| formula | symmetry | system | theory | defect formation energy of the 0 charge state for E$_{F}$ at the valence band edge [eV] | defect formation energy of the -1 charge state for E$_{F}$ at the valence band edge [eV] |
|---|---|---|---|---|---|
| orthorhombic In$_{2}$Ra$_{2}$O$_{5}$ | Ima2 | N substituting for O, 4b position, fractional coordinates 0.25, 0.65, 0.34, optimal growth conditions for forming the defect | r²SCAN with HSE06 band edges | 2.63 | 4.30 |